With r2SCAN, we obtain for tetragonal ZnCrIrO6 in P42nm, #102 a mean Zn Bader volume of 8.1 Å^3, a mean Cr Bader volume of 6.8 Å^3, a mean Ir Bader volume of 10.6 Å^3 and a mean O Bader volume of 11.0 Å^3.
With r2SCAN+rVV10, we obtain for monoclinic PbSe3 in P21/m, #11 a me* of 0.23 m₀.
With r2SCAN+rVV10, we obtain for rhombohedral CaGaSbO in R3m, #160 a calculated smallest valence-to-conduction band separation at the same k-point of 1.66 eV.
With GFN1-xTB (tight binding), we obtain for rock-salt InN ([110]–[001] shear strain: +6.75%) a minimum optical phonon frequency ω_min at the Γ point (imaginary modes negative) of 250.0 1/cm.
Calculations on cubic VCo2Ge in Fm-3m, #225 with HSE06 yield a calculated energy gap of 0.00 eV.
Calculations on hexagonal Rb6MgS4 in P63mc, #186 with r2SCAN+rVV10 yield an E_form of -1.38 eV atom⁻¹.
With r2SCAN+rVV10, we obtain for NiCo5Te12 in C2/m an avg. Bader charge (Ni) of 0.04 e, an avg. Bader charge (Co) of 0.09 e and an avg. Bader charge (Te) of -0.04 e.
With r2SCAN, we obtain for tetragonal Sr2ScIr4Sn3 in P-4m2, #115 a D(EF) of 0.42 per eV per atom.